{"formula": "InSbSe", "sg": "Cm, #8", "xc": "r2SCAN+rVV10 and r2SCAN", "mean longitudinal polar phonon [meV]": 22}
{"formula": "NiCoO3", "sg": "R-3, #148", "xc": "LDA", "calculated band gap [eV]": 0.00}
{"formula": "ordered GeTe0.25Se0.75", "sg": "Pmn2_1, #31", "xc": "HSE06 with spin–orbit coupling", "undoped Seebeck coefficient with scattering by density of states (600 K) [μV/K]": 126, "undoped Seebeck coefficient with scattering by density of states (900 K) [μV/K]": 5}
{"formula": "MoNbHf4C6", "sg": "C2/m, #12", "xc": "PBEsol", "transverse speed of sound in a polycrystal [km/s]": 4.229, "elastic Debye temperature [K]": 614.0}
{"formula": "SrRbPO4", "sg": "P2_1/m, #11", "xc": "r2SCAN", "nearest neighbours (P–O) [Å]": 1.54, "nearest neighbours (Sr–O) [Å]": 2.51, "nearest neighbours (Rb–O) [Å]": 2.94}
{"formula": "Ba2CaAg6", "sg": "P6/mmm", "xc": "r2SCAN", "elastic constant (C11) [GPa]": 76.7, "elastic constant (C12) [GPa]": 45.4, "elastic constant (C13) [GPa]": 25.7, "elastic constant (C33) [GPa]": 37.6, "elastic constant (C44) [GPa]": 16.5}
{"formula": "CrYB4 (100)", "sg": "Pbam, #55", "case": "terminated by B (out of YCrB2) over B, YCrB (out of YCrB2) and B", "xc": "r2SCAN", "surface energy [J/m²]": 3.09}
{"formula": "Ga3In3SSe5", "sg": "Cm, #8", "xc": "SevenNet-0+D3(BJ) (machine-learned potential)", "shear modulus (Hill average) [GPa]": 12.84, "Young's modulus (Hill average) [GPa]": 33.41, "Poisson's ratio (Hill average)": 0.300}
{"formula": "TaV4W", "sg": "F-43m", "case": "(100) surface, ending in half a plane of V over W", "xc": "r2SCAN", "work function [eV]": 3.68}
{"formula": "Ta5Tc3", "sg": "P4/mmm", "xc": "r2SCAN", "interband ε2 (3 eV)": 28, "interband ε2 (5 eV)": 16}
{"formula": "Mo2GdNaO8", "sg": "I-4, #82", "xc": "r2SCAN", "energy above hull [meV/atom]": 0.0, "cohesive energy [eV/atom]": 5.86, "density [g/cm³]": 5.38}
{"formula": "MgCaGe2O6", "sg": "C2/c, #15", "case": "Al_Ge", "xc": "r2SCAN with HSE06 band edges", "remark": "further charges may be stable", "zero phonon line (electron capture at charge 0) [eV]": 3.76}